{"formula": "NaCaTi3NbV2Co6Sb8", "sg": "Pm", "xc": "r²SCAN", "magnetic moment per atom [μB per atom]": 0.00}
{"formula": "CoCu2Al", "sg": "R3m", "case": "(11-20) surface, 6.5 Å film", "xc": "HSE06", "magnetic moment per atom [μB per atom]": 0.46}
{"formula": "Mg2O", "sg": "R-3m", "xc": "r²SCAN", "magnetic moment per atom [μB per atom]": 0.00}
{"formula": "Cu2CdSi3Se8", "sg": "C2", "xc": "r²SCAN", "magnetic moment per atom [μB per atom]": 0.00}
{"formula": "Rb3CeBr6", "sg": "P2_1/c", "xc": "r²SCAN+U", "magnetic moment per atom [μB per atom]": 0.10}
{"formula": "TiNb4Mo3", "sg": "P4/mmm", "xc": "r²SCAN", "magnetic moment per atom [μB per atom]": 0.00}
{"formula": "LaCo4Si", "sg": "Cmmm", "xc": "r²SCAN", "magnetic moment per atom [μB per atom]": 0.80}
{"formula": "UScPt6", "sg": "P4/mmm", "xc": "r²SCAN", "magnetic moment per atom [μB per atom]": 0.00}
{"formula": "Ba5CuC2O2", "sg": "P2/m", "xc": "r²SCAN", "remark": "the magnetic order is undecided", "magnetic moment per atom [μB per atom]": 0.00}
{"formula": "Ti4Cr2Ga3C3", "sg": "C2/c", "xc": "r²SCAN", "magnetic moment per atom [μB per atom]": 0.00}
{"formula": "MnNbO4", "sg": "I4_1md", "xc": "r²SCAN+U", "magnetic moment per atom [μB per atom]": 0.67}
{"formula": "Yb5O4(SeO3)2Cl3", "sg": "C2/m", "xc": "r²SCAN", "magnetic moment per atom [μB per atom]": 0.00}
{"formula": "Mg3W2Mo3N10", "sg": "R3m", "xc": "r²SCAN", "magnetic moment per atom [μB per atom]": 0.00}
{"formula": "CsZn2CrBr8", "sg": "R-3", "xc": "r²SCAN+U+rVV10", "magnetic moment per atom [μB per atom]": 0.25}
{"formula": "FeCo5Al4", "sg": "R-3m", "xc": "r²SCAN", "magnetic moment per atom [μB per atom]": 0.00}
{"formula": "Cu2CrCl6", "sg": "P-1", "xc": "r²SCAN+U+rVV10", "magnetic moment per atom [μB per atom]": 0.22}
{"formula": "FePd2Cu2", "sg": "C2/m", "xc": "r²SCAN", "magnetic moment per atom [μB per atom]": 0.72}
{"formula": "CrIrCoSn", "sg": "F-43m", "xc": "SOGGA", "magnetic moment per atom [μB per atom]": 1.00}
{"formula": "Ca2LaNiPt8", "sg": "R-3m", "xc": "r²SCAN", "magnetic moment per atom [μB per atom]": 0.00}
{"formula": "Sr2YbCu2O4Cl2", "sg": "I4/mmm", "xc": "r²SCAN", "magnetic moment per atom [μB per atom]": 0.00}
{"formula": "MgFe4Rh5", "sg": "P4/mmm", "case": "(110) surface, 6.3 Å film", "xc": "HSE03", "magnetic moment per atom [μB per atom]": 1.85}
{"formula": "HfP2O7", "sg": "P2_12_12_1", "xc": "r²SCAN", "magnetic moment per atom [μB per atom]": 0.00}
{"formula": "NaLiPaTe3", "sg": "Cmcm", "xc": "r²SCAN+rVV10", "magnetic moment per atom [μB per atom]": 0.00}
{"formula": "SrV6O11", "sg": "P6_3/mmc", "xc": "r²SCAN", "magnetic moment per atom [μB per atom]": 0.56}
{"formula": "LaMnP2", "sg": "R-3m", "case": "on the lattice of LaTiP2", "xc": "optB88-vdW", "magnetic moment per atom [μB per atom]": 0.65}
{"formula": "NiCoO3", "sg": "R-3", "xc": "r²SCAN", "magnetic moment per atom [μB per atom]": 0.20}
{"formula": "V4ZnC2Sb", "sg": "P-6m2", "xc": "r²SCAN", "magnetic moment per atom [μB per atom]": 0.00}
{"formula": "RuIr2Si2", "sg": "P-3m1", "xc": "r²SCAN", "magnetic moment per atom [μB per atom]": 0.00}
{"formula": "VRe4B3", "sg": "I4/mcm", "xc": "PBEsol", "magnetic moment per atom [μB per atom]": 0.00}
{"formula": "YCrFeSi2", "sg": "I-4m2", "xc": "r²SCAN", "magnetic moment per atom [μB per atom]": 0.00}
{"formula": "CuMoO4", "sg": "Cmcm", "xc": "HSE03", "magnetic moment per atom [μB per atom]": 0.17}
{"formula": "AlV2O6(OH)", "sg": "Cmmm", "xc": "r²SCAN", "magnetic moment per atom [μB per atom]": 0.00}